Simulation summary

Task: estimate the DFT-HSE06 result for intermetallic Ta₂NbW₅ in Cmmm, no. 65.
Answer: density of states within about 0.4 eV of the Fermi level 0.473 states/eV per atom

Q: What does DFT (LDA) give for intermetallic Y₂Zn₁₇ in R3̄m, no. 166 (biaxial ε_∥ = +2.4%, (0001) plane)?
A: The density of states within about 0.4 eV of the Fermi level is 0.263 states/eV per atom, the energy relative to the unstrained cell is 13.50 meV/atom and the mean in-plane stress, positive in tension is 6.172 GPa.

Task: estimate the DFT-PBEsol result for Nb substituting for Al in Pt3Al in I4/mcm (25% Nb).
Answer: density of states within about 0.4 eV of the Fermi level 0.475 states/eV per atom

Task: estimate the DFT-r2SCAN result for Cu(Zn) in intermetallic ScAuZnIn in F4̄3m, no. 216 (1/8 substitution).
Answer: density of states within about 0.4 eV of the Fermi level 0.296 states/eV per atom